formula  space group  case  functional  remark  result
GdRh₂B₂C  I4/mmm  -  r2SCAN meta-GGA  -  unscreened plasma energy of free electrons 4.63 eV; least unscreened plasma energy over polarisations 4.18 eV; lowest plasmon 14.74 eV; sunlight absorbed by an opaque piece 45 %; daylight through a 10 nm film 24 %; width of hyperbolic range 0.00 eV
α-alumina  -  Ge on the Al site  PBE0  some electrons of Ge_Al(-3) may be the host's own  transition level above valence band (-1/-3) 8.18 eV
Sr₂AgAl₇  P4̄m2  -  r2SCAN meta-GGA  -  nearest neighbours (Al–Al) 2.64 Å; nearest neighbours (Ag–Al) 2.66 Å; nearest neighbours (Sr–Al) 3.37 Å
La₂Ga₂Ge  Cmcm  -  r2SCAN meta-GGA  -  shear modulus 45.9 GPa; Young's modulus 113 GPa; Poisson ratio 0.23; density 6.50 g/cm³; hydrostatic bulk modulus 69.1 GPa; universal anisotropy index 0.38
Zr₃Cu₄Si₄  Immm  -  r2SCAN meta-GGA  -  mean phonon frequency (Zr) 163 cm-1; mean phonon frequency (Cu) 167 cm-1; mean phonon frequency (Si) 314 cm-1
Zn₂AlO₂N  Cmc2₁  -  r2SCAN meta-GGA  -  rms displacement along one axis at 0 K (Zn) 0.042 Å; rms displacement along one axis at 0 K (Al) 0.043 Å; rms displacement along one axis at 0 K (O) 0.052 Å; rms displacement along one axis at 0 K (N) 0.050 Å
Ca₂Ag₅Ga₅  Pmmm  -  r2SCAN meta-GGA  -  mean Bader charge (Ca) 1.42 e; mean Bader charge (Ag) -0.46 e; mean Bader charge (Ga) -0.11 e
Mg2Pt2Ga  C2/c  (111) surface  r2SCAN meta-GGA  -  work function 3.63 eV
Sr₂In₂O₅(100) (Ima2)/ThO₂(110) (Fm3̄m)  -  -  r²SCAN+rVV10  -  shortest distance across 2.09 Å
Hf2FeAg  P4/mmm  -  r2SCAN meta-GGA  -  shear modulus 41.8 GPa; Young's modulus 113 GPa; Poisson ratio 0.35; density 12.2 g/cm³; hydrostatic bulk modulus 127 GPa; universal anisotropy index 0.53
AgGa3As2Se2  P-4m2  -  r2SCAN meta-GGA  -  vibrational free energy (50 K) 28 meV/atom; vibrational free energy (100 K) 23 meV/atom; vibrational free energy (200 K) 1 meV/atom; vibrational free energy (298 K) -32 meV/atom; vibrational free energy (600 K) -176 meV/atom; vibrational free energy (1000 K) -427 meV/atom
C24H30Dy2O18P6  P-1  -  r²SCAN+rVV10  4f levels left out  energy above hull 86 meV/atom; density 2.28 g/cm³
amorphous Si55Ta45 oxide  -  -  r2SCAN meta-GGA  a learned potential made the glass  formation energy -2.923 eV/atom
ordered Y₂In₀.₅Ga₀.₅  P2₁/m  -  r2SCAN meta-GGA  -  nearest neighbours (Y–Ga) 2.88 Å; nearest neighbours (Y–In) 3.12 Å
Li₂Ag₃PuO₆  C2/m  -  r2SCAN meta-GGA  -  mean phonon frequency (Li) 336 cm-1; mean phonon frequency (Ag) 112 cm-1; mean phonon frequency (Pu) 166 cm-1; mean phonon frequency (O) 394 cm-1
PtAg₃  Pm3̄m  -  HSE06 hybrid DFT  -  lowest optical phonon at the zone centre (negative if imaginary) 111.0 cm⁻¹
Li₆CuB₄O₁₀  P1̄  T = 300 K  r2SCAN meta-GGA  -  lattice thermal conductivity (a) 4.0 W/(m K); lattice thermal conductivity (b) 3.7 W/(m K); lattice thermal conductivity (c) 3.6 W/(m K)
PdRh₂  I4/mmm  -  MS2  -  density of states within about 0.2 eV of the Fermi level 1.581 states/eV per atom; mean Fermi velocity 3.596 10⁵ m/s
Sr₂MnBr₆  P2₁/c  -  r²SCAN+U+rVV10  -  field gradient Vzz (Sr) -2.99 ×10²¹ V/m²; field gradient's asymmetry (Sr) 0.25; quadrupole coupling size (Sr) 22.1 MHz; highest NQR line (Sr) 3.66 MHz; field gradient Vzz (Mn) 1.83 ×10²¹ V/m²; field gradient's asymmetry (Mn) 0.97
Ba₄Ta₂O₉(0001) (P6₃/m)/GaN(111)A (F4̄3m) heterojunction  -  -  r²SCAN+rVV10 with HSE06 band edges  -  valence offset (film less substrate) -2.82 eV; conduction offset (film less substrate) -0.23 eV
PdPt7Cu4  P-3m1  -  r2SCAN meta-GGA  -  magnetic moment 0.05 μB per atom
ZrSnO₄  Cmmm  -  r2SCAN meta-GGA  no self-trapped carrier was found  electron self-trapping energy 0.00 eV; self-trapping energy of an electron on a metal or metalloid 0.00 eV
vanadium dioxyfluoride (VO₂F)  Cc  -  r2SCAN meta-GGA  -  isochoric specific heat at 298 K 0.723 J/(g K)
LaFe  R3̄m  -  r²SCAN+rVV10  -  states at the Fermi level 0.89 per eV per atom